{"formula": "MgAgAsO4", "sg": "I-4, tetragonal", "case": "Cr(Mg) defect", "xc": "r²SCAN with HSE06 band edges", "remark": "further charges may be stable", "number of unpaired electrons per defect of charge +2": 2, "number of unpaired electrons per defect of charge +1": 3, "number of unpaired electrons per defect of charge 0": 4}
{"formula": "SnCuYS3", "sg": "Ama2, orthorhombic", "xc": "DFT-r2SCAN", "max. longitudinal piezo coefficient e [C/m2]": 1.08, "maximum d_33 over all directions [pC/N]": 12.3, "maximum piezoelectric strain constant in shear [pC/N]": 16.5, "magnitude of the hydrostatic piezoelectric strain constant [pC/N]": 14.6, "maximum longitudinal piezoelectric voltage coefficient g_33* [mV m/N]": 78.1, "(k_t²)_max [%]": 8.8}
{"formula": "In2SnS", "sg": "I-42d", "case": "on the lattice of In2SnSe", "xc": "DFT-PBEsol", "theoretical energy band gap [eV]": 0.00}
{"formula": "PdCoFe6", "sg": "R-3m, rhombohedral", "xc": "DFT-r2SCAN", "principal EFG component V_zz at the Co site [×10²¹ V/m²]": 0.50, "EFG asymmetry parameter η at the Co site": 0.00, "modulus of the cobalt nuclear quadrupole coupling e²Qq/h [MHz]": 5.04, "highest ν_NQR(Co) [MHz]": 1.08, "principal EFG component V_zz at the Pd site [×10²¹ V/m²]": -0.91, "EFG asymmetry parameter η at the Pd site": 0.00}
{"formula": "ZrCu2Te3", "sg": "C2/m, monoclinic", "xc": "r²SCAN + SOC", "remark": "The undoped crystal's own electrons and holes change the coefficient by 10 μV/K or more up to 10¹⁹ per cm³ at 300 K, up to 10²⁰ at 600 K and up to 10²⁰ at 900 K, and the second set's often at heavier doping and lower temperature too. Those values, of which some even have their sign reversed, hang on the overlap, and on giving electrons and holes the same relaxation time. r2SCAN can close a real gap. HSE06 gives these bands a gap of 0.19 eV", "thermopower of the undoped material at 300 K assuming DOS-proportional scattering [μV K⁻¹]": 65, "thermopower of the undoped material at 600 K assuming DOS-proportional scattering [μV K⁻¹]": 43, "thermopower of the undoped material at 900 K assuming DOS-proportional scattering [μV K⁻¹]": 26}
{"formula": "LaGe2NbO8", "sg": "I-4m2, tetragonal", "xc": "DFT-PBEsol", "theoretical lowest direct bandgap [eV]": 2.669}
{"formula": "Y3CuGa3Sn2", "sg": "P-62m", "xc": "DFT-r2SCAN", "shear modulus μ [GPa]": 38.4, "tensile modulus [GPa]": 98.1, "transverse contraction ratio": 0.28, "crystal density [g cm⁻³]": 6.56, "B [GPa]": 73.1, "universal anisotropy index A^U": 0.48}
{"formula": "MoMg3N4", "sg": "Pmn21, orthorhombic", "xc": "DFT-r2SCAN", "remark": "signs depend on the cell's orientation", "ionic Pockels coefficient r13 [pm/V]": -0.08, "ionic Pockels coefficient r51 [pm/V]": -0.01, "ionic Pockels coefficient r42 [pm/V]": 0.20, "ionic Pockels coefficient r23 [pm/V]": 0.27, "ionic Pockels coefficient r33 [pm/V]": -0.84}
{"formula": "TaScN2O", "sg": "Ima2, orthorhombic", "xc": "DFT-PBEsol", "atomic volume [Å^3/atom]": 11.5}
{"formula": "V2FeK3O8", "sg": "P-3m1, trigonal", "xc": "r²SCAN+U", "K 3p electron count per atom (filled states)": 6.0, "occupied K 3p band center relative to the valence band maximum [eV]": -11.31, "Fe 3d electron count per atom (filled states)": 5.6, "occupied Fe 3d band center relative to the valence band maximum [eV]": -5.71, "V 3d electron count per atom (filled states)": 3.0, "occupied V 3d band center relative to the valence band maximum [eV]": -2.91}
{"formula": "BiTeSe", "sg": "C2/m, monoclinic", "case": "holes in the valence band", "xc": "HSE06 + SOC", "Seebeck coefficient at 900 K and a carrier concentration of 1e+18 cm⁻³ [μV K⁻¹]": 91, "Seebeck coefficient at 900 K and a carrier concentration of 1e+19 cm⁻³ [μV K⁻¹]": 214, "Seebeck coefficient at 900 K and a carrier concentration of 1e+20 cm⁻³ [μV K⁻¹]": 243, "Seebeck coefficient at 900 K and a carrier concentration of 1e+21 cm⁻³ [μV K⁻¹]": 100}
{"formula": "cubic LuS(100) on top of orthorhombic SrSnO3(101), coincidence cell 2", "xc": "r²SCAN+rVV10 with HSE06 band edges", "remark": "this method failed a lab check: a barrier's change between two metals on one substrate", "n-type SBH [eV]": -0.291, "p-type SBH [eV]": 3.87}
{"formula": "Al2TiMg5", "sg": "C222, orthorhombic", "xc": "DFT-PBEsol", "wavenumber of the lowest-lying optical phonon at the Brillouin zone centre (negative if imaginary) [cm⁻¹]": 108.0}
{"formula": "Ru2V2Ti2TaZr", "sg": "P-4m2, tetragonal", "xc": "DFT-HSE06", "theoretical energy band gap [eV]": 0.00}
{"formula": "AuAg2TlS2", "sg": "C2/c, monoclinic", "xc": "DFT-PBEsol", "theoretical energy band gap [eV]": 0.71}
{"formula": "P4mm BaTiO3(100) on R-3m NaTmS2(10-14)", "xc": "r²SCAN+rVV10", "work of separation W_sep [J m-2]": 1.76, "shortest interatomic distance across the interface [Å]": 2.36, "interface dipole potential step ΔV [eV]": -0.12}